HSE06+D3(BJ) gives HfTiO6 (Pm) (remark: doubtful) an electron effective mass of 2.69 m_e.
r²SCAN+rVV10 gives amorphous hafnium zirconium lanthanum oxynitride (Hf0.39Zr0.36La0.25O0.938N0.625) (remark: a learned potential made the glass; this method failed its lab check; its conductivities tend to be low) a thermal conductivity at 100 K from Allen-Feldman theory of 0.400 W/mK, a thermal conductivity at 150 K from Allen-Feldman theory of 0.543 W/mK, a thermal conductivity at 200 K from Allen-Feldman theory of 0.648 W/mK, a thermal conductivity at 250 K from Allen-Feldman theory of 0.723 W/mK, a thermal conductivity at 400 K from Allen-Feldman theory of 0.839 W/mK and a thermal conductivity at 500 K from Allen-Feldman theory of 0.875 W/mK.
r²SCAN+rVV10 predicts that PdBr2 (C2/c) has a formation energy relative to the convex hull of 21 meV/atom, an atomisation energy per atom of 2.85 eV per atom and a volumetric mass density of 5.50 g cm⁻³. In experiments on PdBr2 (P21/c), the cohesive energy is 2.47 eV per atom (heats of formation) and the density is 5.17 g/cm³ (289 K).
r²SCAN+rVV10 predicts that Ag2CuTaTe4 (P-42m) has a modulus of elasticity in shear of 14.1 GPa, an E of 36.1 GPa, a Poisson's ratio of 0.28, a volumetric mass density of 6.79 g cm⁻³, an incompressibility K of 26.9 GPa and a universal anisotropic index of 0.30.